Li2LuYFe2H12 (I-42d), element: Li; r2SCAN, harmonic, at constant volume; harmonic heat capacity at 298 K by r2SCAN 203 J/(mol K)
V2Ir5Pt (Amm2); r2SCAN; energy above hull 25 meV/atom; cohesive energy 6.85 eV/atom; states at Fermi level 0.51 per eV per atom; unenhanced Sommerfeld coefficient 9.68 mJ/(mol K²); density 18.8 g/cm³; formation energy with spin-orbit coupling -0.518 eV/atom
CoRu2Ga3 (P4/mmm); r2SCAN; energy above hull 54 meV/atom; cohesive energy 4.58 eV/atom; states at Fermi level 0.62 per eV per atom; unenhanced Sommerfeld coefficient 8.70 mJ/(mol K²); density 10.06 g/cm³
FeRuTe4 (P2/m); r2SCAN; vibrational entropy (50 K) 15.0 J/(mol K); vibrational entropy (100 K) 60.0 J/(mol K); vibrational entropy (200 K) 139.8 J/(mol K); vibrational entropy (298 K) 194.4 J/(mol K); vibrational entropy (600 K) 295.2 J/(mol K); vibrational entropy (1000 K) 371.4 J/(mol K)